DFT results

We ran r²SCAN+SOC on TaHfInC (P-6m2) and found that its conventional cell volume is 130.7 Å³ and its number of formula units Z is 2.

We ran PBEsol on W5Mo (C2/m) and found that its unit-cell volume (12 atoms) is 187.9 Å³ and its volume per atom is 15.66 Å³.

When MoRu3Al2 (Cmmm) is calculated with OFR2, the unit cell volume is 328.0 Å³, the number of formula units Z is 4 and the volume per atom is 13.67 Å³.

We ran rVV10 on W2ZrS5Te (P3m1) and found that its cell volume V (Z = 1) is 189.5 Å³.

We ran LDA on geikielite (magnesium titanium trioxide) and found that its unit cell volume (hexagonal axes) is 297.7 Å³ and its number of formula units Z is 6.

We ran r2SCAN on Na2ZnSi2O6 (Fdd2) and found that its volume of the unit cell (88 atoms) is 1125 Å³.

When BeCdO2 (P3m1) is calculated with SevenNet-0 (machine-learned potential), the unit-cell volume is 137.2 Å³, the number of atoms in the cell is 12 and the volume per atom is 11.43 Å³.

We ran r²SCAN+D3(BJ) on LuGaCl6 (C2) and found that its cell volume is 408.7 Å³ and its number of atoms in the cell is 16.